Calculated properties

PET-MAD-S 1.6 (machine-learned potential) run on Y2PdAl6 (space group P-3m1, #164) finished: unit cell volume (9 atoms) = 169.8 Å³
PET-OMAD-S (machine-learned potential) run on CsLiSe (space group P4/nmm, #129) finished: unit cell volume (Z = 2) = 167.5 Å³
DFT-r2SCAN run on RbUPuO6 (space group C2/m, #12) finished: unit cell volume = 691.2 Å³, number of formula units Z = 4, volume per atom = 19.20 Å³
DFT-r2SCAN run on Nb2Au2Hg7Pb5S4 (space group Pm, #6) finished: unit cell volume = 981.2 Å³, number of formula units Z = 2
optPBE-vdW run on Ca3Sc2O7 (space group I4/mmm, #139) finished: unit cell volume (24 atoms) = 334.1 Å³
r²SCAN+rVV10 run on C14H12Cl3N5Os (space group C2/c, #15) finished: unit cell volume (140 atoms) = 1582 Å³
DFT-r2SCAN run on Y4SbP2Se (space group P2/m, #10) finished: unit cell volume = 198.8 Å³, number of formula units Z = 1, volume per atom = 24.85 Å³
vdW-DF2 run on copper aluminate spinel finished: unit cell volume (Z = 8) = 566.7 Å³
DFT (LDA) run on Pb4MoWCr2O12 (space group I4/mmm) (remark: not the ground state) finished: unit cell volume = 471.4 Å³, number of formula units Z = 2
r²SCAN+SOC run on TiPo (space group P6_3/mmc, #194) finished: unit cell volume = 94.20 Å³, number of atoms in the cell = 4
DFT-r2SCAN run on SrMgLa2 (space group Fm-3m, #225) finished: unit cell volume = 592.3 Å³, number of formula units Z = 4, volume per atom = 37.02 Å³
SevenNet-0 (machine-learned potential) run on Zn2PtO4 (space group Cmmm) finished: unit cell volume = 166.3 Å³, number of atoms in the cell = 14
CHGNet 0.3.0 (machine-learned potential) run on Yb3InC (space group Pm-3m, #221) finished: unit cell volume (Z = 1) = 127.2 Å³
vdW-DF2 run on FeB-type YNi (space group Pnma, #62) finished: unit cell volume = 170.6 Å³, number of formula units Z = 4
SevenNet-l3i5 (machine-learned potential) run on Cd3SeTe2 (space group P6_3mc, #186) finished: unit cell volume = 411.7 Å³, number of atoms in the cell = 12, volume per atom = 34.31 Å³
r²SCAN+rVV10 run on AgSn2Sb3 (space group Cc, #9) finished: unit cell volume (Z = 4) = 805.7 Å³